Calculated properties

CoSi2(110) (Fm-3m)/Cu3TaS4(110) (P-43m) by r2SCAN+rVV10 with HSE06 band edges (remark: this method failed a lab check: a barrier's change between two metals on one substrate) => electron Schottky barrier 1.42 eV, hole Schottky barrier 1.43 eV
KPbVO5 in C2/c by DFT (r2SCAN) => formation enthalpy -1.94 eV per atom
ZnGeN2 in P21/c, holes by r2SCAN + spin-orbit coupling => S (600 K, doping 1e+18 cm⁻³) 720 μV/K, S (600 K, doping 1e+19 cm⁻³) 521 μV/K, S (600 K, doping 1e+20 cm⁻³) 325 μV/K, S (600 K, doping 1e+21 cm⁻³) 146 μV/K
monoclinic BaCuPdF6 in C2, monoclinic by DFT (r2SCAN) => net magnetic moment μ 0.11 Bohr magnetons per atom
L12 TiPd3, (001) biaxial strain, ε = +2% by HSEsol => lowest ω_opt(Γ) (< 0 if imaginary) 113.0 cm-1
monoclinic Si2S3O in C2, monoclinic, (010) biaxial strain, ε = +2% by HSE12s => calculated energy gap 4.55 eV
monoclinic Sc4Se3STe2 in C2, monoclinic by PET-MAD-S 1.6 (machine-learned potential) => VRH shear modulus G 29.64 GPa, Young's modulus E in the Hill approximation 73.12 GPa, Poisson's ratio (Voigt–Reuss–Hill average) 0.234, speed of sound (longitudinal, polycrystalline) 4.409 km/s, transverse sound velocity v_t of the polycrystalline aggregate 2.599 km/s, Debye temperature derived from elastic moduli 287.1 K
orthorhombic CaB2O4 in Cccm, orthorhombic by MACE-MPA-0 (machine-learned potential) => lowest ω_opt(Γ) (< 0 if imaginary) 111.6 cm-1
V6SnSi in Pm-3 by DFT (PBEsol) => formation enthalpy -0.29 eV per atom
rhombohedral AuOF in R-3, rhombohedral, F-on-O antisite by DD-RSH-CAM => charge-state transition level (+1/0) referenced to the VBM 3.34 eV, charge-state transition level (+1/0) under the CBM 1.87 eV, charge-state transition level (0/-1) referenced to the VBM 4.94 eV, charge-state transition level (0/-1) under the CBM 0.26 eV
BaSiO3 in P212121 by DFT (r2SCAN) => phonon-induced slope of E_g(T) at 300 K without thermal expansion -1.48 meV/K, electron-phonon zero-point renormalization of the band gap (fixed lattice) -623 meV, phonon-induced band gap shift at 300 K (fixed lattice, including zero-point motion) -921 meV
trigonal SrSnF6 in P312, trigonal by SevenNet-l3i5 (machine-learned potential) => VRH shear modulus G 12.42 GPa, Young's modulus E in the Hill approximation 31.90 GPa, elastic constant C11 30.06 GPa, elastic constant C12 15.44 GPa, elastic constant C13 23.25 GPa, elastic constant C33 54.67 GPa
trigonal Cs3Cd2PuCl9 in P-3m1, trigonal by r2SCAN+rVV10 => Pu-projected spin moment magnitude from a calculation with spin-orbit coupling 4.88 μB
rhombohedral AgAl in R-3m, rhombohedral by DFT (r2SCAN) => abs. cross section per particle volume (small sphere in water, 400–700 nm) 8.0 μm²/μm³, abs. cross section per particle volume (small sphere in water, 700–1350 nm) 2.1 μm²/μm³
orthorhombic CuBe2AlTe4 in Pmn2_1, orthorhombic by HSE06+D3 => average volume per atom 23.7 Å³ per atom
tetragonal NiIr4In5 in P4/mmm, tetragonal by DFT (r2SCAN) => PDOS(E_F) of nickel 3d orbitals per eV per atom of Ni 0.49, PDOS(E_F) of iridium 5d orbitals per eV per atom of Ir 0.47, PDOS(E_F) of indium 5s orbitals per eV per atom of In 0.025, PDOS(E_F) of indium 5p orbitals per eV per atom of In 0.16